1. NbxY1−xB2 (x = 0.75) (space group P6/mmm, No. 191), random alloy: r2SCAN enthalpy of mixing -18.5 meV per atom, ΔH_mix/[x(1 − x)] -0.296 eV per shared site, mass density 6.41 g cm⁻³, deviation from Vegard's law, (V − V_Vegard)/V_Vegard -1.1 %
2. tetragonal TiCuAl2 (space group P4/mmm, No. 123): PBEsol+SOC computed E_gap 0.0 eV